Pt3Rh3Ta2 (space group Pmmm) was studied in r2SCAN, where its distance between the nearest tantalum and rhodium atoms equals 2.72 Å, its distance between the nearest rhodium and platinum atoms equals 2.74 Å and its shortest Pt–Pt distance equals 2.76 Å.
A neutral Se vacancy in Mo2SeS3 (space group P3m1) (Se-rich) was studied in r2SCAN+rVV10, where its defect formation energy without geometry optimisation equals 2.86 eV and its change in total magnetic moment equals 0.0 Bohr magnetons.
Within HSE06, InSbTe2 (space group R3m) is found to have a calculated electronic band gap Eg with SOC included of 0.00 eV.
Ca2O12Sc6Sr (space group P-3) was studied in r2SCAN, where its Ca NQCC (absolute value) equals 3.78 MHz, its Ca NQR frequency ν_NQR (highest line) equals 0.810 MHz, its principal EFG component Vzz at the Sc site equals 2.57 ×10²¹ V/m², its (Vxx − Vyy)/Vzz at the Sc site equals 0.14, its Sc NQCC (absolute value) equals 13.7 MHz and its Sc NQR frequency ν_NQR (highest line) equals 2.92 MHz.
Within r2SCAN, AlC2V5 (space group Immm) is found to have a V-3d N(EF) per eV per V atom of 0.67, an Al-3p N(EF) per eV per Al atom of 0.10 and a C-2p N(EF) per eV per C atom of 0.059.
YPd4Ge2 (space group P42/mnm) was studied in r2SCAN, where its C11 equals 169 GPa, its C12 equals 128 GPa, its C13 equals 128 GPa, its C33 equals 198 GPa, its C44 equals 60.2 GPa and its C66 equals 47.9 GPa.
AuBr5Rb2 (space group I4mm) was studied in r2SCAN+rVV10, where its principal EFG component Vzz at the Rb site equals -0.75 ×10²¹ V/m², its (Vxx − Vyy)/Vzz at the Rb site equals 1, its Rb NQCC (absolute value) equals 2.43 MHz and its Rb NQR frequency ν_NQR (highest line) equals 1.40 MHz.
MnNi15Zn4 (space group P4/mmm) was studied in r2SCAN, where its Mn-3d N(EF) per eV per Mn atom equals 0.40, its Ni-3d N(EF) per eV per Ni atom equals 0.65 and its Zn-3d N(EF) per eV per Zn atom equals 0.024.
Within r2SCAN+U+rVV10, V3OF11 (space group P-1) is found to have a magnetic moment of 0.07 Bohr magnetons per atom.
Cu3O6W (space group Pa-3) was studied in r2SCAN, where its specific heat at constant volume at 298 K equals 0.409 J/g·K.
ScTa2Ru3 (space group P4/mmm) was studied in PBEsol, where its wavenumber of the lowest-lying optical phonon at the Brillouin zone centre (negative if imaginary) equals 80.00 cm^-1, its basal-plane ρe-ph at 300 K equals 41.64 micro-ohm cm, its phonon-limited resistivity along the c axis at 300 K equals 80.43 micro-ohm cm, its λe-ph equals 0.690 and its mean free path of electrons at 300 K equals 4.972 nm.
Within HSE06, Ba2Fe3LaO8 (space group P4/mmm) is found to have a calculated bandgap of 2.21 eV.
Within r2SCAN, ordered RuSn0.5Ge0.5 (space group P4/mmm) is found to have a principal EFG component Vzz at the Ru site of 0.74 ×10²¹ V/m², a (Vxx − Vyy)/Vzz at the Ru site of 0.00, a Ru NQCC (absolute value) of 8.22 MHz, a Ru NQR frequency ν_NQR (highest line) of 2.47 MHz, a principal EFG component Vzz at the Sn site of -1.69 ×10²¹ V/m² and a (Vxx − Vyy)/Vzz at the Sn site of 0.00.
Within r2SCAN+U+rVV10, Cl12FeRb4Te (space group P4/mmm) is found to have a principal EFG component Vzz at the Te site of 0.82 ×10²¹ V/m² and a (Vxx − Vyy)/Vzz at the Te site of 0.00.
Within HSE06, a Ta-for-Ga substitution (Ta_Ga) in glassy O0.5714In0.1429Ga0.1429Zn0.1429 (remark: this method missed its lab check; a learned potential made the glass; only 2 of 6 sites gave a value) is found to have a site-to-site standard deviation of the vertical transition level (0 → +1) relative to the valence band maximum of 0.01 eV.
Within r2SCAN+rVV10, the neutral Te vacancy (V_Te) in Bi2Sr9Te6 (space group Cmc21) (Te-rich conditions) is found to have a ΔEf of 4.54 eV.
HfO3Zn (space group R3c) was studied in RPA@r2SCAN, where its ΔHf equals -2.90 eV per atom.
AgLa2PtZn (space group P21/m) was studied in r2SCAN, where its shear modulus μ equals 14.3 GPa, its E equals 39.4 GPa, its Poisson's ratio σ equals 0.38, its ρ equals 8.61 g/cc, its hydrostatic bulk modulus equals 51.8 GPa and its universal anisotropy index (5G_V/GR + KV/KR − 6) equals 1.4.
Within r2SCAN+U, TiW3(PO4)6 (space group P1) is found to have a 3d orbital population per Ti atom (occupied states) of 1.9, a centroid of the occupied Ti 3d PDOS (E_VBM = 0) of -5.72 eV, a 5d orbital population per W atom (occupied states) of 3.3, a centroid of the occupied W 5d PDOS (E_VBM = 0) of -5.19 eV, a 3p orbital population per P atom (occupied states) of 1.0 and a centroid of the occupied P 3p PDOS (E_VBM = 0) of -7.12 eV.
Ta11O2 (space group P1) was studied in r2SCAN, where its mean atoms-in-molecules (AIM) charge on Ta equals 0.26 e and its mean atoms-in-molecules (AIM) charge on O equals -1.44 e.
Within HSE06 + SOC, electrons in O9Pb3Ti2Zr (space group Cm) is found to have a maximum power factor divided by relaxation time at 300 K of 15 ×10¹⁰ W/(m K² s), a maximum power factor divided by relaxation time at 600 K of 33 ×10¹⁰ W/(m K² s) and a maximum power factor divided by relaxation time at 900 K of 46 ×10¹⁰ W/(m K² s).
O8Sr3Ta2 (space group R-3m) (uniaxial strain ε = +2% along [1-100]) was studied in MACE-MPA-0 (machine-learned potential), where its average volume per atom equals 16.6 Å3/atom.
Al2Cl2O5Sr3 (space group P212121) was studied in HSE06, where its calculated bandgap equals 5.87 eV.
Within HSE06, PtTa (space group R-3m) (remark: doubtful: it includes the strain energy of another functional's geometry) is found to have a ΔHf of -0.41 eV per atom.
IrNb14Pd (space group Cmmm) was studied in r2SCAN, where its hyperbolic window width equals 0.00 eV and its average interband ε₂ between 800 and 2500 nm equals 66.
Within PET-OMAD-S (machine-learned potential), TiVW2 (space group F-43m) is found to have a bulk modulus of 206 GPa.
Within r2SCAN, Ca3O7Ti2 (space group Pbcn) is found to have an average volume per atom of 11.9 Å3/atom.
Within SOGGA, perovskite GaLuO3 (space group Pnma) is found to have a calculated bandgap of 3.86 eV.
Pd14SbSn (space group P4/mmm) was studied in r2SCAN, where its ρλ along the worst axis equals 12.4 ×10⁻¹⁶ Ω m².
Cu2HgS2Se2Sn (space group Fmm2) (calculated at 300 K) was studied in r2SCAN, where its 50% thermal conductivity accumulation frequency at 100 nm grain size equals 35 cm^-1 and its 90% thermal conductivity accumulation frequency at 100 nm grain size equals 96 cm^-1.
Within HSE06, the (001) surface of Ba2F2S3Sn (space group Pnma) (terminated by 2 S over half a plane of Ba and S, from the bulk band edges) is found to have an E_vac − E_VBM of 5.48 eV.
As2CuYb (space group P4/nmm) was studied in r2SCAN, where its ħω_p equals 3.10 eV, its square root of the mean-square Fermi velocity equals 2.93 ×10⁵ m/s, its electrical resistivity times electron MFP equals 16.8 ×10⁻¹⁶ Ω m², its minimum unscreened plasma frequency equals 2.01 eV, its plasma frequency along the direction where it is highest equals 3.52 eV and its ρλ along the most favorable axis equals 13.5 ×10⁻¹⁶ Ω m².